Simulation summary

At the r²SCAN with HSE06 band edges level, the In_Al defect in Al2InP3 (space group Cc, monoclinic) (4a site, fractional coordinates 0.0, 0.25, 0.5, growth limit where the defect forms most readily) shows a formation energy (E_F = E_g/2) of 0.07 eV. At the r²SCAN+rVV10 with HSE06 band edges level, Sb on P's site in Cd2Sn2SbP3 (space group C2) (site 4c at 0.25 0.27 0.74, in the growth that favours it most) shows a formation energy (E_F = E_g/2) of 0.09 eV.